First-principles data

According to r2SCAN meta-GGA, LiNiMnO4 [Imma] has a MFP below which phonons contribute 50% of κ_lat at 300 K (r²SCAN, BTE) of 66.0 nm and a proportion of heat-carrying phonon scattering due to four-phonon interactions in an r2SCAN BTE calculation at 300 K of 2.5 %. At the r2SCAN meta-GGA level, cubic Mg3NiO4 [No. 221] shows a MFP below which phonons contribute 50% of κ_lat at 300 K (r²SCAN, BTE) of 204.9 nm, a proportion of heat-carrying phonon scattering due to four-phonon interactions in an r2SCAN BTE calculation at 300 K of 6.2 % and a fraction of bulk lattice thermal conductivity retained at a grain size of 50 nm at 300 K (r2SCAN) of 35.3 %. According to r2SCAN+rVV10, orthorhombic BaNpO4 [No. 57] has a MFP below which phonons contribute 50% of κ_lat at 300 K (r²SCAN, BTE) of 17.3 nm and a proportion of heat-carrying phonon scattering due to four-phonon interactions in an r2SCAN BTE calculation at 300 K of 8.1 %.